Computed values

Within r2SCAN+D4, Li2HfCl6 (lithium hafnium chloride) (R-3) is found to have a mass density of 3.29 g/cm³ and an energy above the convex hull of competing phases of -31 meV/atom.

Within DFT (r2SCAN), manganese tin hydride (Mn3SnH) (Pm-3m) is found to have a mass density of 7.28 g/cm³, an energy above the convex hull of competing phases of -45 meV/atom, an E_coh of 3.16 eV atom⁻¹ and a DOS at E_F of 0.30 per eV per atom.

Within DFT (PBEsol), Si2GeSn (P-4m2) (+1% biaxial strain in the (001) plane) is found to have a Debye temperature derived from elastic moduli of 369.8 K.

lithium cobalt nitride (Li3CoN2) (P-4m2) was studied in DFT (r2SCAN), where its net magnetic moment μ equals 0.00 μB per atom.

Within DFT (r2SCAN), F3KO9Ta4 (P213) is found to have a net magnetic moment μ of 0.00 μB per atom.

MgZnTe2 (P-4m2) was studied in DFT (PBEsol) (remark: doubtful), where its volume per atom equals 30.5 A^3/atom.

sodium scandium sulfide (NaScS2) (R-3m) was studied in hybrid DFT (HSE06), where its theoretical E_g equals 2.71 eV.

WZ indium arsenide was studied in r2SCAN with spin-orbit coupling, where its fraction of the CBM spin texture along a single axis (r2SCAN) equals 50 %, its CBM spin splitting (r2SCAN) equals 7 meV, its spin splitting at the top of the valence band with the r2SCAN meta-GGA equals 0.000 meV, its r²SCAN conduction-band-edge Rashba constant equals 1.62 eV Å and its Rashba spin-orbit coupling strength at the top of the valence band in r2SCAN equals 0.33 eV Å.

AlGeTe3 (P-31m) was studied in r2SCAN+D4, where its mean phonon Γ/ω (r2SCAN+vdW, 300 K) equals 2.5 %, its lattice thermal conductivity anisotropy κ_max/κ_min at 300 K (dispersion-corrected r2SCAN) equals 5.5, its phonon mean free path at 50% cumulative lattice thermal conductivity at 300 K (BTE, r2SCAN) equals 44.4 nm, its isotopically pure average lattice thermal conductivity at 300 K (r2SCAN, BTE) equals 3.82 W m⁻¹ K⁻¹, its vdW-corrected r2SCAN phonon thermal conductivity κ_ph in the direction of best heat conduction at 300 K equals 5.2 W m⁻¹ K⁻¹ and its fractional four-phonon contribution to the inverse lifetime of heat-carrying phonons at 300 K from Boltzmann transport theory at the r2SCAN level equals 5 %.

A15 GaNb3 was studied in DFT (r2SCAN), where its density of electronic states g(E) within roughly 0.2 eV on either side of the Fermi level equals 1.368 states/eV per atom.

Within DFT (r2SCAN), osmium beryllium silicide (Os3Be5Si) (P-62m) is found to have a mass density of 11.64 g/cm³, an energy above the convex hull of competing phases of 143 meV/atom, an E_coh of 5.58 eV atom⁻¹ and a DOS at E_F of 0.23 per eV per atom.

Mg2Ti2NbN5 (I41/a) (no spin) was studied in DFT (r2SCAN), where its incompressibility equals 244 GPa.

GaSbO4 (Cmmm) was studied in hybrid DFT (HSE06), where its theoretical E_g equals 3.16 eV.

AlPO4 (I-4) was studied in DFT (r2SCAN), where its mass density equals 2.20 g/cm³ and its E_coh equals 5.91 eV atom⁻¹. Experimentally, AlPO4 (phase not stated) has a density of 2.59 g/cm³ (288 to 298 K).

Within r2SCAN+U, iron gold fluoride (FeAuF6) (P-1) is found to have a mass density of 5.53 g/cm³.

magnesium indium gallium oxide (MgInGaO4) (R3m) was studied in DFT (r2SCAN), where its enthalpy of formation equals -2.25 eV atom⁻¹.

Within DFT (r2SCAN), RbHgF3 (P21/m) (remark: without LO-TO splitting) is found to have an ω_max(Γ) of 557 cm^-1.

Zr2Nb3Al (P63/mmc) was studied in DFT (r2SCAN) (remark: the magnetic order is undecided), where its largest site-resolved magnetic moment equals 0.12 μB, its volume magnetization μ_0M equals 0.05 T, its abs(P(E_F)) equals 6 % and its min(E_non-FM) − E_FM equals 1 meV per magnetic atom.

Within DFT (r2SCAN), intermetallic LaMnGa3 (I-4m2) is found to have a largest site-resolved magnetic moment of 3.86 μB, a volume magnetization μ_0M of 0.46 T, an abs(P(E_F)) of 31 % and a min(E_non-FM) − E_FM of 89.3 meV per magnetic atom.

Within DFT (r2SCAN), cesium magnesium tin oxide (Cs2MgSnO4) (I-4) is found to have a theoretical direct gap E_g^dir of 3.45 eV.

Within DFT (PBEsol), calcium cobalt silicide (Ca3Co4Si4) (I-43m) is found to have a ratio of the resistivity along the least conductive direction to that along the most conductive of 1.00, a phonon-limited resistivity along the most conductive direction at 300 K of 71.32 micro-ohm cm, an electrical resistivity of a square nanowire 8 nm wide at 300 K of 102.9 micro-ohm cm, a Drude relaxation time at 300 K of 13.4 fs, a ħω_p (PBEsol) of 2.26 eV and an electron-phonon resistivity at 77 K in the Ziman approximation of 7.51 micro-ohm cm.

Within r2SCAN+rVV10, Bi2Mn2Te5 (P-3m1) is found to have a net magnetic moment μ of 0.00 μB per atom.

Within DFT (PBEsol), indium aluminum oxide (InAlO3) (R3c) is found to have a static dielectric constant κ of 13.4.

bismuth cadmium telluride (Bi2CdTe4) (R-3m) was studied in optB86b-vdW, where its net magnetic moment μ equals 0.00 μB per atom.

Within r2SCAN+U, actinium aluminum titanium oxide (Ac2AlTiO6) (Cmmm) is found to have an enthalpy of formation of -3.61 eV atom⁻¹.

ordered K2Se0.5S0.5 (I41/amd) was studied in r2SCAN with independent particles and HSE06's gap, where its independent-particle electronic dielectric constant equals 3.15, its V_d equals 12.2, its variation of the optical absorption onset with polarisation equals 0.00 eV, its maximum theoretical power conversion efficiency (PCE) of a solar absorber layer 500 nm thick equals 2.3 % and its optical absorption coefficient α at 589 nm equals 0.00 per μm.

intermetallic TiV2Ni4Pt3 (C2/m) was studied in DFT (r2SCAN), where its net magnetic moment μ equals 0.00 μB per atom.

Within DFT (PBE), a (11-20)-oriented ordered Ta0.5Nb0.5C surface (P-6m2) (d_slab = 5.6 Å) is found to have a surface energy γ of 2.07 J/m^2.

ScOsBe2B2 (Cmmm) (no spin) was studied in DFT (r2SCAN), where its volume per atom equals 10.6 A^3/atom.

Within hybrid DFT (HSE06), PbF2 (Fm-3m) is found to have a theoretical direct gap E_g^dir of 5.86 eV. Experimentally, it has a band gap of 5.0 eV (cubic).

Within r2SCAN+U, lanthanum iron rhodium oxide (La2FeRhO6) (R-3) is found to have a largest site-resolved magnetic moment of 3.92 μB, a volume magnetization μ_0M of 0.00 T and a min(E_non-FM) − E_FM of -16 meV per magnetic atom.

alpha-alane (aluminum hydride) (pressurized to 4.5 GPa) was studied in DFT (PBEsol), where its C33 equals 150.9 GPa, its C44 equals 68.54 GPa, its isotropic Poisson ratio (VRH) equals 0.136, its longitudinal acoustic velocity (polycrystalline average) equals 8.895 km/s, its polycrystalline transverse sound velocity equals 5.774 km/s and its Debye temperature derived from elastic moduli equals 973.2 K.